Simulation summary

Compound	Space group	Theory	Result
Y₂Ni₃RhP₄	P4̄m2	r2SCAN meta-GGA	ħω_p 3.44 eV; rms Fermi velocity ⟨v_F²⟩^(1/2) 4.31 ×10⁵ m/s; ρ0 × λ 19.9 ×10⁻¹⁶ Ω m²; lowest Drude plasma frequency 2.62 eV; ωp,max 3.78 eV; electrical resistivity times electron mean free path (ρ·λ) for transport along the best axis 15.7 ×10⁻¹⁶ Ω m²
LaPt3Ga6	P21/m	r2SCAN meta-GGA	ħω_p 4.01 eV; rms Fermi velocity ⟨v_F²⟩^(1/2) 5.84 ×10⁵ m/s; ρ0 × λ 19.1 ×10⁻¹⁶ Ω m²; lowest Drude plasma frequency 2.39 eV; ωp,max 5.62 eV; electrical resistivity times electron mean free path (ρ·λ) for transport along the best axis 10.0 ×10⁻¹⁶ Ω m²
Ta₁₄Ni	P4₂/mnm	r2SCAN meta-GGA	ħω_p 1.89 eV; rms Fermi velocity ⟨v_F²⟩^(1/2) 1.75 ×10⁵ m/s; ρ0 × λ 26.2 ×10⁻¹⁶ Ω m²; lowest Drude plasma frequency 1.72 eV; ωp,max 1.96 eV; electrical resistivity times electron mean free path (ρ·λ) for transport along the best axis 24.7 ×10⁻¹⁶ Ω m²
La₂Pd₃CuZn₄	P4̄m2	r2SCAN meta-GGA	ħω_p 4.68 eV; rms Fermi velocity ⟨v_F²⟩^(1/2) 5.46 ×10⁵ m/s; ρ0 × λ 13.1 ×10⁻¹⁶ Ω m²; lowest Drude plasma frequency 3.89 eV; ωp,max 5.03 eV; electrical resistivity times electron mean free path (ρ·λ) for transport along the best axis 11.2 ×10⁻¹⁶ Ω m²
Sr₂ZnAl₄Si₃	P4̄m2	r2SCAN meta-GGA	ħω_p 5.13 eV; rms Fermi velocity ⟨v_F²⟩^(1/2) 9.65 ×10⁵ m/s; ρ0 × λ 19.1 ×10⁻¹⁶ Ω m²; lowest Drude plasma frequency 1.62 eV; ωp,max 6.17 eV; electrical resistivity times electron mean free path (ρ·λ) for transport along the best axis 13.5 ×10⁻¹⁶ Ω m²
CaRh₃Ge₂	P6/mmm	r2SCAN meta-GGA	ħω_p 5.47 eV; rms Fermi velocity ⟨v_F²⟩^(1/2) 7.04 ×10⁵ m/s; ρ0 × λ 12.4 ×10⁻¹⁶ Ω m²; lowest Drude plasma frequency 3.18 eV; ωp,max 8.35 eV; electrical resistivity times electron mean free path (ρ·λ) for transport along the best axis 5.74 ×10⁻¹⁶ Ω m²
Ga₃Se₄	P4̄3m	r²SCAN+rVV10	ħω_p 3.58 eV; rms Fermi velocity ⟨v_F²⟩^(1/2) 5.91 ×10⁵ m/s; ρ0 × λ 23.2 ×10⁻¹⁶ Ω m²
HgTaS₂	R3̄m	r²SCAN+rVV10	ħω_p 4.02 eV; rms Fermi velocity ⟨v_F²⟩^(1/2) 5.70 ×10⁵ m/s; ρ0 × λ 18.4 ×10⁻¹⁶ Ω m²; lowest Drude plasma frequency 2.14 eV; ωp,max 4.69 eV; electrical resistivity times electron mean free path (ρ·λ) for transport along the best axis 13.9 ×10⁻¹⁶ Ω m²
LaMnC2	Amm2	r2SCAN meta-GGA	ħω_p 2.48 eV; rms Fermi velocity ⟨v_F²⟩^(1/2) 3.91 ×10⁵ m/s; ρ0 × λ 32.5 ×10⁻¹⁶ Ω m²; lowest Drude plasma frequency 1.78 eV; ωp,max 2.78 eV; electrical resistivity times electron mean free path (ρ·λ) for transport along the best axis 25.4 ×10⁻¹⁶ Ω m²
Ba₂PtCuAl₄	Amm2	r2SCAN meta-GGA	ħω_p 3.75 eV; rms Fermi velocity ⟨v_F²⟩^(1/2) 5.00 ×10⁵ m/s; ρ0 × λ 19.0 ×10⁻¹⁶ Ω m²; lowest Drude plasma frequency 2.65 eV; ωp,max 4.33 eV; electrical resistivity times electron mean free path (ρ·λ) for transport along the best axis 14.8 ×10⁻¹⁶ Ω m²
Mg₂AgIn	P4/mmm	r2SCAN meta-GGA	ħω_p 7.81 eV; rms Fermi velocity ⟨v_F²⟩^(1/2) 12.4 ×10⁵ m/s; ρ0 × λ 10.6 ×10⁻¹⁶ Ω m²; lowest Drude plasma frequency 7.77 eV; ωp,max 7.82 eV; electrical resistivity times electron mean free path (ρ·λ) for transport along the best axis 10.4 ×10⁻¹⁶ Ω m²
V₃FeAs₄	Pm	r2SCAN meta-GGA	ħω_p 0.80 eV; rms Fermi velocity ⟨v_F²⟩^(1/2) 1.17 ×10⁵ m/s; ρ0 × λ 98.1 ×10⁻¹⁶ Ω m²; lowest Drude plasma frequency 0.72 eV; ωp,max 0.93 eV; electrical resistivity times electron mean free path (ρ·λ) for transport along the best axis 76.8 ×10⁻¹⁶ Ω m²
ScNi2Si2	P4/nmm	r2SCAN meta-GGA	ħω_p 4.88 eV; rms Fermi velocity ⟨v_F²⟩^(1/2) 4.96 ×10⁵ m/s; ρ0 × λ 10.7 ×10⁻¹⁶ Ω m²; lowest Drude plasma frequency 4.17 eV; ωp,max 5.19 eV; electrical resistivity times electron mean free path (ρ·λ) for transport along the best axis 9.20 ×10⁻¹⁶ Ω m²
V₂Rh₅Pt	Amm2	r2SCAN meta-GGA	ħω_p 4.35 eV; rms Fermi velocity ⟨v_F²⟩^(1/2) 4.17 ×10⁵ m/s; ρ0 × λ 11.8 ×10⁻¹⁶ Ω m²; lowest Drude plasma frequency 4.24 eV; ωp,max 4.43 eV; electrical resistivity times electron mean free path (ρ·λ) for transport along the best axis 11.3 ×10⁻¹⁶ Ω m²
La2Ir3ZnAs4	P-4m2	r2SCAN meta-GGA	ħω_p 4.12 eV; rms Fermi velocity ⟨v_F²⟩^(1/2) 5.87 ×10⁵ m/s; ρ0 × λ 17.6 ×10⁻¹⁶ Ω m²; lowest Drude plasma frequency 3.21 eV; ωp,max 4.50 eV; electrical resistivity times electron mean free path (ρ·λ) for transport along the best axis 15.1 ×10⁻¹⁶ Ω m²
La₄Sb₃N₂	C2/m	r²SCAN+rVV10	ħω_p 1.85 eV; rms Fermi velocity ⟨v_F²⟩^(1/2) 2.65 ×10⁵ m/s; ρ0 × λ 44.4 ×10⁻¹⁶ Ω m²; lowest Drude plasma frequency 1.13 eV; ωp,max 2.60 eV; electrical resistivity times electron mean free path (ρ·λ) for transport along the best axis 27.8 ×10⁻¹⁶ Ω m²